formula  space group  method  result
CuGa3Mg3  C2/m  DFT (r2SCAN)  formation energy relative to the convex hull 30 meV per atom; cohesive energy per atom 2.67 eV per atom; density of states at the Fermi energy 0.31 per eV per atom; γ_band 5.11 mJ/(mol K²); D_calc 4.50 g cm⁻³
Ir5ScTi4  P4/mmm  DFT (r2SCAN)  formation energy relative to the convex hull 27 meV per atom; cohesive energy per atom 6.80 eV per atom; density of states at the Fermi energy 0.81 per eV per atom; γ_band 19.2 mJ/(mol K²); D_calc 13.05 g cm⁻³; energy of formation including the spin-orbit interaction -0.954 eV per atom
Zr2VSi2  P4/mbm  DFT (r2SCAN)  formation energy relative to the convex hull 57 meV per atom; cohesive energy per atom 5.90 eV per atom; density of states at the Fermi energy 0.55 per eV per atom; γ_band 6.55 mJ/(mol K²); D_calc 5.62 g cm⁻³
GaYZn2  P63/mmc  DFT (r2SCAN)  formation energy relative to the convex hull 108 meV per atom; cohesive energy per atom 2.91 eV per atom; density of states at the Fermi energy 0.15 per eV per atom; γ_band 1.40 mJ/(mol K²); D_calc 6.50 g cm⁻³
Hf2BiP  P63/mmc  DFT (r2SCAN)  formation energy relative to the convex hull 0.0 meV per atom; cohesive energy per atom 5.51 eV per atom; density of states at the Fermi energy 0.23 per eV per atom; γ_band 2.20 mJ/(mol K²); D_calc 11.66 g cm⁻³; energy of formation including the spin-orbit interaction -0.907 eV per atom
O12PaRb2U3  R-3m  DFT (r2SCAN)  formation energy relative to the convex hull 55 meV per atom; cohesive energy per atom 6.49 eV per atom; density of states at the Fermi energy 0.59 per eV per atom; γ_band 24.8 mJ/(mol K²); D_calc 6.18 g cm⁻³; energy of formation including the spin-orbit interaction -3.300 eV per atom
Al2NiPt  P4/mmm  DFT (r2SCAN)  formation energy relative to the convex hull 64 meV per atom; cohesive energy per atom 5.21 eV per atom; density of states at the Fermi energy 0.36 per eV per atom; γ_band 3.36 mJ/(mol K²); D_calc 9.77 g cm⁻³; energy of formation including the spin-orbit interaction -0.812 eV per atom
Co2FeTi3  P4/mmm  DFT (r2SCAN)  formation energy relative to the convex hull 2 meV per atom; cohesive energy per atom 5.05 eV per atom; density of states at the Fermi energy 0.48 per eV per atom; γ_band 6.78 mJ/(mol K²); D_calc 6.60 g cm⁻³
Cu2La8Zn  C2/m  DFT (r2SCAN)  formation energy relative to the convex hull 10 meV per atom; cohesive energy per atom 3.82 eV per atom; density of states at the Fermi energy 0.95 per eV per atom; γ_band 24.5 mJ/(mol K²); D_calc 6.52 g cm⁻³
AgO8Pd4  C2/m  DFT (r2SCAN)  formation energy relative to the convex hull 94 meV per atom; cohesive energy per atom 3.62 eV per atom; density of states at the Fermi energy 0.33 per eV per atom; γ_band 10.1 mJ/(mol K²); D_calc 6.07 g cm⁻³
CInNZr3  P-3m1  DFT (r2SCAN)  formation energy relative to the convex hull 33 meV per atom; cohesive energy per atom 6.48 eV per atom; density of states at the Fermi energy 0.42 per eV per atom; γ_band 5.94 mJ/(mol K²); D_calc 7.11 g cm⁻³
As2CaPd5Y  P4/mmm  DFT (r2SCAN)  formation energy relative to the convex hull 106 meV per atom; cohesive energy per atom 4.39 eV per atom; density of states at the Fermi energy 0.21 per eV per atom; γ_band 4.41 mJ/(mol K²); D_calc 8.37 g cm⁻³